DFT results

Task: estimate the r²SCAN result for a (11-20)-oriented film of Ag3 Pt1 (approx. thickness: 8 Å, orientation: {110} (parent cubic basis), substitution: Cu for outermost Ag) (remark: doubtful).
Answer: mean density of states in a window of roughly ±0.2 eV centred on EF 0.367 states/eV per atom

Task: estimate the PBEsol result for Al2 In2 N3 P1 (Pmm2, no. 25).
Answer: mean density of states in a window of roughly ±0.2 eV centred on EF 0.019 states/eV per atom

Q: What does PBEsol give for Au1 Cu5 In2 (I4/mmm, no. 139)?
A: The mean density of states in a window of roughly ±0.2 eV centred on EF is 0.281 states/eV per atom.

Q: What does r²SCAN give for Co1 Mo1 Pt1 Ta1 (Pmmm, no. 47)?
A: The mean density of states in a window of roughly ±0.2 eV centred on EF is 0.505 states/eV per atom and the Fermi-surface average of vF is 5.617 10⁵ m/s.

Task: estimate the PBEsol result for the (010) surface plane of Cd1 Ge2 Na6 (C2/m, no. 12) (7.8-Å-thick slab).
Answer: mean density of states in a window of roughly ±0.2 eV centred on EF 0.408 states/eV per atom

Task: estimate the r²SCAN result for La2 Sb1 Te1 (R3m, no. 160).
Answer: mean density of states in a window of roughly ±0.2 eV centred on EF 0.722 states/eV per atom, Fermi-surface average of vF 3.022 10⁵ m/s, direction-averaged Drude plasma frequency 2.629 eV, unscreened plasma energy in the basal plane 2.927 eV, intraband plasma frequency ωp (E ∥ c) 1.898 eV and directionally averaged resistivity–mean free path product 24.40 10⁻¹⁶ Ω m²

Task: estimate the PBEsol result for Al4 Cu1 Ir2 Pt1 (C222, no. 21).
Answer: mean density of states in a window of roughly ±0.2 eV centred on EF 0.312 states/eV per atom

Task: estimate the optB86b-vdW result for Ru1 Ta1 W2 (Pm, no. 6).
Answer: mean density of states in a window of roughly ±0.2 eV centred on EF 0.879 states/eV per atom and Fermi-surface average of vF 3.990 10⁵ m/s